TlBa2Ga3Te2Se6 [P2/m] was studied in r²SCAN, where its conventional cell volume (Z = 2) equals 899.6 Å³ and its volume per atom equals 32.13 Å³.
Within PET-OMat-S+D3(BJ) (machine-learned potential), Na4BaP2 [R-3m] is found to have a conventional cell volume (hexagonal axes, 21 atoms) of 512.0 Å³.
Within vdW-DF2, Sc3Cu3Se4S2 [Cm] is found to have a conventional cell volume of 531.3 Å³ and a number of atoms in the cell of 24.
Within HSE, CdSiN2 [I-4m2] is found to have a conventional cell volume (8 atoms) of 156.0 Å³ and a volume per atom of 19.50 Å³.
K4Ni3F10 [I4/mmm] was studied in r2SCAN+U, where its conventional cell volume (Z = 2) equals 468.5 Å³.
CuTlO2 [R-3m] was studied in DFT-LDA, where its conventional cell volume (hexagonal axes, 12 atoms) equals 178.9 Å³.
ordered Sc0.5In0.5N [P4/mmm] was studied in r²SCAN, where its conventional cell volume equals 48.22 Å³ and its number of atoms in the cell equals 4.
Within PET-OMat-S (machine-learned potential), InGaAlSb3 [P3m1] is found to have a conventional cell volume (6 atoms) of 193.4 Å³.
CoPd3Ni2Si3 [I-4m2] was studied in GGA-PBEsol, where its conventional cell volume (18 atoms) equals 252.8 Å³.
HfS2 [P2_1/c] was studied in PET-OMat-S (machine-learned potential), where its conventional cell volume (Z = 4) equals 245.5 Å³ and its volume per atom equals 20.45 Å³.
RaCoIO6 [P312] was studied in r²SCAN, where its conventional cell volume equals 133.8 Å³ and its number of formula units Z equals 1.
CdGa4As4Se [R3m] was studied in r²SCAN, where its conventional cell volume (hexagonal axes, Z = 3) equals 714.0 Å³.
MgCd4Se5 [Cm] was studied in r²SCAN, where its conventional cell volume equals 566.0 Å³ and its number of formula units Z equals 2.
X2-Sc2SiO5 [C2/c] was studied in PBE0, where its conventional cell volume (64 atoms) equals 751.4 Å³ and its volume per atom equals 11.74 Å³.
Within r²SCAN, ZrTa5 [Cmmm] is found to have a conventional cell volume (Z = 2) of 225.4 Å³.
IrPd3Si4 [Pm] was studied in optB86b-vdW, where its conventional cell volume equals 118.0 Å³ and its number of formula units Z equals 1.
Ti3AlC2 MAX phase was studied in r2SCAN-L, where its conventional cell volume equals 151.6 Å³, its number of atoms in the cell equals 12 and its volume per atom equals 12.63 Å³.
SrTeO4 [Pbcn] was studied in HSE, where its conventional cell volume (Z = 4) equals 369.8 Å³.
Zr3Te2S2Se2 [Cm] was studied in DFT-LDA, where its conventional cell volume equals 444.6 Å³ and its number of atoms in the cell equals 18.
Cs2KInI6 [Fm-3m] was studied in GGA-PBEsol, where its conventional cell volume equals 1874 Å³ and its number of atoms in the cell equals 40.
Within r²SCAN, Li2Eu2Be3F12 [P2_13] is found to have a conventional cell volume of 855.8 Å³, a number of formula units Z of 4 and a volume per atom of 11.26 Å³.
Within r2SCAN+rVV10, Ta2PdSe4S2 [C2/m] is found to have a conventional cell volume (18 atoms) of 382.3 Å³.
Within r²SCAN, NiPd3 [Pmm2] is found to have a conventional cell volume (Z = 1) of 56.80 Å³.
GaN [P-6m2] was studied in rVV10, where its conventional cell volume equals 57.15 Å³ and its number of atoms in the cell equals 4.
Within r²SCAN, cubic Cu2Se [Fm-3m] is found to have a conventional cell volume of 192.6 Å³, a number of formula units Z of 4 and a volume per atom of 16.05 Å³.
SnSiC4N8 [P-43m] was studied in HSE, where its conventional cell volume equals 336.5 Å³ and its number of formula units Z equals 1.
Within PET-OMAD-S (machine-learned potential), MgSb2O6 [C2/m] is found to have a conventional cell volume of 225.0 Å³, a number of formula units Z of 2 and a volume per atom of 12.50 Å³.
ZnSiCS [P3m1] was studied in RPBE, where its conventional cell volume equals 58.93 Å³ and its number of formula units Z equals 1.
SnC [R-3m] was studied in PET-MAD-S 1.6 (machine-learned potential), where its conventional cell volume (hexagonal axes) equals 197.6 Å³, its number of atoms in the cell equals 12 and its volume per atom equals 16.47 Å³.
HfZrSn2S8 [Pm] was studied in SevenNet-0+D3(BJ) (machine-learned potential), where its conventional cell volume equals 262.0 Å³ and its number of atoms in the cell equals 12.
MgLaYAl [F-43m] was studied in N12-SX, where its conventional cell volume (Z = 4) equals 437.9 Å³.
KTaO3 [Pm-3m] was studied in r2SCAN+rVV10, where its conventional cell volume equals 63.10 Å³ and its number of formula units Z equals 1.